compound	symmetry	case	method	result	experimental value
Ba8PtO2	C2/m, No. 12	-	r2SCAN+rVV10	E_hull 27 meV/atom; cohesive energy per atom 3.89 eV atom⁻¹; electronic density of states at the Fermi level N(EF) 0.61 per eV per atom; unrenormalized Sommerfeld coefficient γ0 15.8 mJ/(mol K²); mass per unit volume 4.08 g cm⁻³; formation energy with SOC -1.186 eV atom⁻¹	-
Ga2CrTe4	P-3m1, No. 164	-	r2SCAN+rVV10, harmonic, at constant volume	r2SCAN harmonic phonon heat capacity at 298 K 168.0 J/(mol K)	-
Ni19Ge12	C2	-	r2SCAN, harmonic, at constant volume	r2SCAN harmonic phonon heat capacity at 298 K 719 J/(mol K)	-
LaRuIrB2	I-4m2, No. 119	-	PBEsol+DMFT	electronic specific heat coefficient Cel/T 2.630 mJ/(mol K²)	-
Sr2Pt	P-62m, No. 189	-	r2SCAN meta-GGA	E_hull 50 meV/atom; cohesive energy per atom 3.75 eV atom⁻¹; electronic density of states at the Fermi level N(EF) 0.19 per eV per atom; unrenormalized Sommerfeld coefficient γ0 1.32 mJ/(mol K²); mass per unit volume 6.64 g cm⁻³; formation energy with SOC -0.627 eV atom⁻¹	-
Lu3Al	Pm-3m, No. 221	-	DFT (PBEsol)	min. optical phonon freq. at Γ (imag. as negative) 95.43 cm^-1; orientation-averaged linear thermal expansion coefficient αL(300 K) 12.55 ppm/°C; Grüneisen γ(300 K) 1.307; heat capacity at constant pressure (300 K) 100.72 J/(mol K); entropy at 298.15 K 175.04 J/(mol K)	-
cubic PbF2	-	-	r2SCAN meta-GGA	constant-volume heat capacity at 50 K 27.6 J/(mol K); constant-volume heat capacity at 100 K 51.0 J/(mol K); constant-volume heat capacity at 200 K 66.6 J/(mol K); constant-volume heat capacity at 298 K 70.8 J/(mol K); constant-volume heat capacity at 600 K 73.8 J/(mol K); constant-volume heat capacity at 1000 K 74.4 J/(mol K)	heat capacity 74.28 J/(mol K) (fluorite, 300 K)
Sc6Co2Bi	Immm, No. 71	-	r2SCAN meta-GGA	E_hull 48 meV/atom; cohesive energy per atom 4.30 eV atom⁻¹; electronic density of states at the Fermi level N(EF) 0.62 per eV per atom; unrenormalized Sommerfeld coefficient γ0 13.23 mJ/(mol K²); mass per unit volume 5.31 g cm⁻³; formation energy with SOC -0.300 eV atom⁻¹	-
In3Ga9Al2	Immm	-	r2SCAN meta-GGA	E_hull 81 meV/atom; cohesive energy per atom 2.77 eV atom⁻¹; electronic density of states at the Fermi level N(EF) 0.33 per eV per atom; unrenormalized Sommerfeld coefficient γ0 10.8 mJ/(mol K²); mass per unit volume 6.17 g cm⁻³	-
HgBeS2	I-42d, No. 122	-	r2SCAN meta-GGA	constant-volume heat capacity at 50 K 24.4 J/(mol K); constant-volume heat capacity at 100 K 44.4 J/(mol K); constant-volume heat capacity at 200 K 72.0 J/(mol K); constant-volume heat capacity at 298 K 84.4 J/(mol K); constant-volume heat capacity at 600 K 95.2 J/(mol K); constant-volume heat capacity at 1000 K 98.0 J/(mol K)	-
RhNi3	Pm-3m	(111) surface, 6.2 Å film	PBEsol+DMFT	electronic specific heat coefficient Cel/T 55.24 mJ/(mol K²)	-
Sr2Ni4GeSb3	P-4m2	-	r2SCAN meta-GGA	E_hull 57 meV/atom; cohesive energy per atom 3.93 eV atom⁻¹; electronic density of states at the Fermi level N(EF) 0.54 per eV per atom; unrenormalized Sommerfeld coefficient γ0 12.8 mJ/(mol K²); mass per unit volume 7.13 g cm⁻³; formation energy with SOC -0.558 eV atom⁻¹	-